| compound | space group | system | theory | remark | result |
|---|---|---|---|---|---|
| Sr₂EuPtO₆ | P2₁/c | - | DFT-r2SCAN | - | bulk resistivity times mean free path along the axis where the product is largest 101 ×10⁻¹⁶ Ω m²; spin polarisation of the current 100 % |
| La₂Pd₂Ga₃ | C2/m | - | DFT-r2SCAN | - | volume 20.8 Å3/atom |
| Rb₂ZnGe | Cmcm | - | DFT-r2SCAN | - | electron effective mass along [100] 0.43 mₑ; effective electron mass in the c direction 0.50 mₑ; effective electron mass in the b direction 0.55 mₑ |
| Cu₂FeOCl₂ | Cmc2₁ | - | r²SCAN+U | - | calculated min. direct gap 1.20 eV |
| digallium tetrabromide | C2/m | 6 GPa | r²SCAN+rVV10 | - | electron effective mass 0.33 mₑ |
| Li₂NiPdCd₂In₂ | P-4m2 | - | DFT-r2SCAN | - | density of states at the Fermi level 0.32 per eV per atom |
| KMn(SeO₄)₂ | P-1 | - | DFT-r2SCAN | - | ΔE_hull 33 meV per atom; cohesive energy 3.88 eV per atom; calculated density 3.56 g/cm^3 |
| Na₃SmBr₆ | R-3 | - | DFT-HSE06 | 4f levels left out | calculated min. direct gap 5.70 eV |
| Ba₂Pt₄CuZn₃ | P-4m2 | - | DFT-r2SCAN | - | reflectivity at 450 nm 47 %; reflectivity at 550 nm 48 %; reflectivity at 633 nm 52 %; reflectivity at 650 nm 52 % |
| YCrSi₂ | Cmcm | - | DFT-r2SCAN | - | average Y Bader charge 1.64 e; average Cr Bader charge 0.43 e; average Si Bader charge -1.03 e |
| TbRh₂Ge₂ | I4/mmm | - | DFT-r2SCAN | - | interband part of Im ε(ω) at a photon energy of 3 eV 9.8; interband part of Im ε(ω) at a photon energy of 5 eV 8.6 |
| Se₂S | P1 | (001) in-plane biaxial strain of -3.6%, no out-of-plane cell relaxation | TASK | - | electron effective mass 0.49 mₑ |
| MnRhZn₂ | I4/mmm | - | DFT-r2SCAN | - | net magnetic moment μ 1.07 μB/atom |
| LuBi₂O₄Cl | P4/mmm | - | DFT-r2SCAN | - | effective mass of electrons in the (001) plane 0.25 mₑ; effective electron mass in the c direction 0.43 mₑ |
| Y₄SbS₂ | Cmcm | - | DFT-r2SCAN | - | principal component of the electric field gradient at the antimony site -14.1 ×10²¹ V/m²; EFG asymmetry parameter η at the Sb site 0.78; abs(CQ) for Sb 185 MHz; highest zero-field quadrupole resonance frequency of the Sb nuclei 50.8 MHz; principal component of the electric field gradient at the sulfur site -1.60 ×10²¹ V/m²; EFG asymmetry parameter η at the S site 0.86 |
| Cu2Ni3Se8 | C2/m | - | DFT-r2SCAN | - | reflectivity at 450 nm 53 %; reflectivity at 550 nm 58 %; reflectivity at 633 nm 59 %; reflectivity at 650 nm 58 % |